First-principles data

Q: What does DFT-r2SCAN give for BaCa$_{2}$Ag$_{2}$In$_{2}$ (space group R$\bar{3}$m)?
A: The In 5p orbital occupancy per atom is 3.3 and the barycentre of the filled part of the In 5p band referenced to the Fermi energy is -1.17 eV.

Task: estimate the DFT-HSE06 result for ordered Mg$_{0.4}$Cd$_{0.2}$Zn$_{0.4}$Se (space group Imm2).
Answer: calculated largest spacing between adjacent energy levels near the Fermi level 2.446 eV and calculated E$_{gap}$ (HOMO-LUMO) 2.446 eV

Task: estimate the r²SCAN+rVV10 with HSE06 band edges result for F-43m ZnS(110) on Fd-3m Si(110).
Answer: band offset VBM(ZnS) − VBM(Si) -1.61 eV
In the lab, the interface of Si with ZnS shows a valence band offset of 0.7 eV (in size, (111) face).

Task: estimate the DFT-r2SCAN result for Ca$_{3}$Ta$_{2}$Si (space group P4/nmm).
Answer: magnetic moment per atom 0.00 μB per atom

Q: What does SevenNet-l3i5 (machine-learned potential) give for IrRh$_{5}$Pt$_{4}$ (space group P4/mmm)?
A: The c$_{44}$ is 102.1 GPa and the Hill-averaged Poisson ratio is 0.363.

Q: What does DFT-PBEsol give for ordered HgMn$_{3}$S$_{3.5}$Se$_{0.5}$ (space group P3m1) (remark: not the ground state)?
A: The formation energy is -0.30 eV per atom.

Task: estimate the DFT-r2SCAN result for Cu3Au-type HfRh$_{3}$.
Answer: mean onsite force constant of the hafnium atoms 160 N/m and mean onsite force constant of the rhodium atoms 171 N/m

Task: estimate the r²SCAN+rVV10 result for CuBr(100) covered by AlInP$_{2}$(001) [zincblende (100)], fit 2 (remark: this method missed its lab check).
Answer: band offset VBM(AlInP$_{2}$) − VBM(CuBr) -0.87 eV and band offset CBM(AlInP$_{2}$) − CBM(CuBr) 0.07 eV